First-principles data

- InIr4La8 [C2/m, monoclinic]: r²SCAN formation energy from the elements -0.67 eV atom⁻¹
- Ni3Sb [P6_3/mmc, hexagonal]: r²SCAN+rVV10 formation energy from the elements -0.10 eV atom⁻¹; vs experiment: Ni3Sb (δ, Pmmn): formation enthalpy -75.3 kJ/mol, or -0.195 eV/atom
- CdGa4Bi4S [R3m]: BEEF-vdW (remark: doubtful: it includes the strain energy of another functional's geometry) formation energy from the elements -0.09 eV atom⁻¹
- Sn4Cu2Ag [R-3m, rhombohedral]: PBEsol formation energy from the elements -0.03 eV atom⁻¹
- Sn2Nb [Fddd, orthorhombic]: r²SCAN formation energy from the elements -0.11 eV atom⁻¹
- MoTeSe [R3m, rhombohedral]: r²SCAN+rVV10 formation energy from the elements -0.50 eV atom⁻¹
- half-Heusler SnNiTi: r²SCAN+rVV10 formation energy from the elements -0.60 eV atom⁻¹
- W2TaGe [C2/m, monoclinic]: r²SCAN formation energy from the elements -0.08 eV atom⁻¹
- ordered Hf0.5Ti0.5SeTe [P2/m, monoclinic]: HSE06+D3(BJ) formation energy from the elements -1.14 eV atom⁻¹
- PtPdLa3Ge2 [C2/c, monoclinic]: r²SCAN formation energy from the elements -1.01 eV atom⁻¹
- Au5Eu [P6/mmm, hexagonal]: r²SCAN formation energy from the elements -0.47 eV atom⁻¹
- Co(BrO4)2·6H2O [P-3m1, trigonal]: r²SCAN+rVV10 formation energy from the elements -0.64 eV atom⁻¹